According to r2SCAN+rVV10, SnTeSe3 (P63mc) has a Fermi-level density of states g(E_F) in the presence of SOC of 0.02 per eV per atom.

According to r2SCAN+rVV10, the (102) face of AsIn2Sb (I-42d) has a surface energy per unit area of 0.61 J m⁻².

According to r2SCAN+U, NaO6Si2Ti (P-1) (for T = 300 K) has a lattice contribution to the thermal conductivity parallel to a of 8.1 W/(m·K), a lattice thermal conductivity along the b axis of 4.8 W/(m·K) and a lattice thermal conductivity along the c axis of 4.7 W/(m·K).

According to r2SCAN, YScSb (P4/nmm) has a modulus of rigidity (G) of 46.9 GPa, a Young's modulus E of 116 GPa, a Poisson's ratio ν of 0.24, a ρ_calc of 5.51 g/cm3, an inverse volume compressibility of 73.4 GPa and a universal anisotropy of 0.32.

At the r2SCAN+rVV10 level, C2H10As2N2O4 (C2/c) shows a Pugh's ductility index (B/G) of 2.21, a compressional wave velocity of 3.66 km/s, a shear sound velocity of 1.95 km/s, a Debye velocity of 2.18 km/s, a θ_D of 304 K and a minimum lattice thermal conductivity of 0.93 W/(m·K).

According to HSE06, the (001) surface of Gd2SCl4 (C2/c) (6.8 Å film) has a calculated E_gap of 3.97 eV.

At the r2SCAN+rVV10 level, BrClSi (Cc) shows an average QTAIM atomic volume of Si of 12.9 Å^3, an average QTAIM atomic volume of Br of 41.8 Å^3 and an average QTAIM atomic volume of Cl of 35.8 Å^3.

According to r2SCAN+rVV10, Hg3HfO2F6 (R-3m) has an effective mass of electrons of 0.36 mₑ.

At the r2SCAN level, Ir7Zn5B3 (Pmma) shows a DOS(E_F) of 0.26 per eV per atom.

According to r2SCAN, the (011) face of CCaO5Te (Pbca) (top layer Ca, then CaTeO) has a surface energy per unit area of 0.59 J m⁻².

According to r2SCAN+rVV10 with HSE06 band edges, the Te vacancy in Rb2ScTbTe4 (P2/m) (Wyckoff 2n, x = 0.28, y = 0.5, z = 0.31) (remark: further charges may be stable) has an E_ZPL (hole capture, initial charge +1) of 1.01 eV and an average phonon energy for hole capture in charge state +1 of 18 meV.

According to r2SCAN+U, CaNi2O10P2 (Fddd) has a ρ_calc of 3.85 g/cm3.

According to r2SCAN+rVV10, a cubic Xe(100)/pyrite-type RuTe2(100) junction has a work of separation of 0.241 J m⁻², a shortest nearest-neighbour distance across the interface of 3.44 Å and an interfacial dipole energy of -0.705 eV.

At the r2SCAN+rVV10 level, a cubic RbBr(110)/cubic GaAs(110) junction shows a work of separation of 0.28 J m⁻², a shortest nearest-neighbour distance across the interface of 2.56 Å and an interfacial dipole energy of -2.14 eV.

At the r2SCAN with spin–orbit coupling level, holes in Ag2S4SiSn (Pmn21) shows a maximum power factor divided by relaxation time at 300 K of 23 ×10¹⁰ W/(m K² s), a maximum power factor divided by relaxation time at 600 K of 44 ×10¹⁰ W/(m K² s) and a maximum power factor divided by relaxation time at 900 K of 56 ×10¹⁰ W/(m K² s).

At the r2SCAN level, lonsdaleite Ge shows a mean Bader charge on germanium atoms of 0.00 e.

According to r2SCAN, In4IrMg (I4/mcm) has a PDOS(E_F) of iridium 5d orbitals per eV per atom of Ir of 0.39, a PDOS(E_F) of indium 5s orbitals per eV per atom of In of 0.096 and a PDOS(E_F) of indium 5p orbitals per eV per atom of In of 0.36.

At the r2SCAN level, AuNb2Rh (P4/mmm) shows an ε_2^inter(3 eV) of 18 and an ε_2^inter(5 eV) of 9.8.

At the r2SCAN level, Ag3Au12Pt (P4/mmm) shows a mean Bader charge on platinum atoms of -0.11 e, a mean Bader charge on silver atoms of 0.30 e and a mean Bader charge on gold atoms of -0.07 e.

According to r2SCAN, Ni9Sn (P4/mmm) has a formation energy from the elements of -0.02 eV per atom.

According to SevenNet-l3i5 (machine-learned potential), Co2Nb3PtSi3 (P3m1) has a G_H of 33.49 GPa, a Hill Young's modulus E_H of 94.05 GPa, an elastic stiffness coefficient c11 of 200.5 GPa, an elastic stiffness coefficient c12 of 147.0 GPa, an elastic stiffness coefficient c13 of 145.0 GPa and an elastic stiffness coefficient c33 of 200.1 GPa.

At the r2SCAN level, B2Bi2Rh6Sn3 (P-62m) shows a σ_abs/V for a small spherical nanoparticle in water at λ = 400–700 nm of 14 μm²/μm³ and a σ_abs/V for a small spherical nanoparticle in water at λ = 700–1350 nm of 5.6 μm²/μm³.

At the PBEsol level, CuRh5 (P4/mmm) shows an average DOS within approximately ±0.2 eV of the Fermi level of 1.303 states/eV per atom.

According to r2SCAN, Co8HfSc3 (R3m) has a minimum Co–Co interatomic distance of 2.43 Å, a shortest Sc–Co bond length of 2.83 Å and a shortest Hf–Co bond length of 2.84 Å.